| crystal | space group | method | result |
|---|---|---|---|
| Pt2NiIn | P4/mmm | MS1 | unit-cell volume (4 atoms) 59.55 Å³ |
| Ni$_{8}$SnAs$_{2}$ | P-1, no. 2 | PET-OMat-S (machine-learned potential) | conventional cell volume (11 atoms) 137.6 Å³ |
| EuCd | Pnma, no. 62 | DFT-PBEsol | unit-cell volume (Z = 4) 238.0 Å³ |
| Al$_{4}$TiSnO$_{10}$ | Amm2, no. 38 | DFT-r2SCAN | volume of the unit cell 337.3 Å³; number of formula units Z 2 |
| InScO3 | R32 | DFT-PBEsol | unit cell volume (hexagonal axes) 366.4 Å³; number of atoms in the cell 30 |
| HfTiNiW$_{3}$ | R3m, no. 160 | MS1 | unit cell volume (hexagonal axes) 293.3 Å³; number of formula units Z 3; volume per atom 16.30 Å³ |
| ZrMnZn$_{4}$ | F-43m, no. 216 | DFT-HSE06 | unit cell volume (Z = 4) 384.8 Å³; volume per atom 16.03 Å³ |
| Ta$_{2}$VN$_{5}$ | P2$_{1}$/c, no. 14 | r²SCAN+rVV10 | conventional cell volume (32 atoms) 386.9 Å³ |
| ordered Si$_{0.5}$Ge$_{0.5}$ | P-6m2, no. 187 | DFT-HSE06 | volume of the unit cell (8 atoms) 171.0 Å³; volume per atom 21.37 Å³ |
| Cd$_{3}$ZnS$_{4}$ | P-4m2, no. 115 | DFT-PBEsol | conventional cell volume 186.5 Å³; number of formula units Z 1; volume per atom 23.31 Å³ |
| Nb2RuMo2Te4 | P4/m | DFT-r2SCAN | volume of the unit cell 556.2 Å³; number of formula units Z 2 |
| Ti3CN2 | Immm | GFN1-xTB (tight binding) | cell volume V 113.0 Å³; number of atoms in the cell 12 |
| AgGaP$_{2}$Se$_{2}$S$_{4}$ | P1, no. 1 | r²SCAN+D3(BJ) | volume of the unit cell 215.4 Å³; number of formula units Z 1 |
| Hf2Pt2AlSb | I-42d | DFT-PBEsol | cell volume 484.6 Å³; number of formula units Z 4; volume per atom 20.19 Å³ |
| MgCd3Te4 | P3m1 | r²SCAN+D3(BJ)-ATM | cell volume V 275.3 Å³; number of atoms in the cell 8 |
| Sn$_{2}$VO$_{6}$ | Pmn2$_{1}$, no. 31 | r²SCAN+U+rVV10 | conventional cell volume 810.0 Å³; number of formula units Z 8 |
| AlB5As6 | Amm2 | GFN1-xTB (tight binding) | conventional cell volume (24 atoms) 418.3 Å³ |
| NaCl-type cadmium(II) telluride | - | DFT-PBE | cell volume (Z = 4) 228.0 Å³ |
| Sn$_{2}$Hg$_{3}$Se$_{2}$Te$_{3}$ | C2/m, no. 12 | DFT-r2SCAN | unit-cell volume (20 atoms) 555.1 Å³ |
| Tm2Co14Al3 | R-3m | DFT-PBE | volume of the unit cell (hexagonal axes) 730.7 Å³; number of atoms in the cell 57 |
| RbNa$_{2}$OCl | P4/mbm, no. 127 | DFT (LDA) | cell volume (Z = 2) 211.8 Å³ |
| Cd4SSe2Te | P-4m2 | DFT-HSE06 | cell volume 236.3 Å³; number of atoms in the cell 8 |
| ordered Zr$_{0.5}$Ti$_{0.5}$O$_{2}$ | Pmn2$_{1}$, no. 31 | SevenNet-l3i5 (machine-learned potential) | cell volume 143.9 Å³; number of atoms in the cell 12; volume per atom 11.99 Å³ |
| Hf$_{4}$TaW$_{3}$Si$_{4}$ | I-42m, no. 121 | DFT-r2SCAN | cell volume (Z = 2) 408.3 Å³ |
| Sc4CSeS2 | I4/mmm | PET-OMat-S (machine-learned potential) | cell volume (16 atoms) 278.7 Å³ |
| IrMoO5 | Amm2 | PET-OMAD-S (machine-learned potential) | volume of the unit cell (14 atoms) 181.1 Å³ |
| BaCu$_{2}$As$_{2}$ | I4/mmm, no. 139 | DFT-r2SCAN | cell volume V (Z = 2) 208.1 Å³; volume per atom 20.81 Å³ |
| Y$_{4}$TiN$_{4}$ | R-3m, no. 166 | DFT-r2SCAN | unit cell volume (hexagonal axes, 27 atoms) 414.2 Å³; volume per atom 15.34 Å³ |
| YZrSb | I4/mmm | DFT-r2SCAN | cell volume V 305.0 Å³; number of formula units Z 4 |
| Cu$_{2}$ZnCl$_{4}$ | I-42m, no. 121 | MACE-MPA-0 (machine-learned potential) | conventional cell volume 325.5 Å³; number of atoms in the cell 14 |
| L10 FeNi | P4/mmm | MACE-MPA-0 (machine-learned potential) | volume of the conventional unit cell 22.77 Å³; number of atoms in the cell 2 |
| AlTi | P6$_{3}$/mmc, no. 194 | DFT-PBE | unit-cell volume 67.07 Å³; number of formula units Z 2 |